DFT results

According to r2SCAN, Mg$_9$Si$_5$ (#176) has a cell volume V (28 atoms) of 542.6 Å³.
According to r2SCAN, Ti$_2$MoAlC$_2$ (#156) has a cell volume V of 149.5 Å³ and a number of formula units Z of 2.
According to PBEsol, AgAuSn (#107) has a cell volume V of 115.6 Å³ and a number of formula units Z of 2.
According to rev-vdW-DF2, HfTa2C3 (I4/mmm) has a cell volume V (12 atoms) of 136.5 Å³ and a volume per atom of 11.38 Å³.
At the r²SCAN+U level, Mn$_3$O$_4$F$_2$ (#14) shows a cell volume V of 185.9 Å³ and a number of formula units Z of 2.
According to r2SCAN, Tl2AgGaF6 (C2/m) has a cell volume V of 317.6 Å³ and a number of formula units Z of 2.
According to LDA, MgAl$_2$O$_4$ spinel has a cell volume V (Z = 8) of 516.4 Å³ and a volume per atom of 9.222 Å³.
At the r²SCAN+rVV10 level, HgZn$_2$Te$_3$ (#9) shows a cell volume V of 722.4 Å³, a number of formula units Z of 4 and a volume per atom of 30.10 Å³.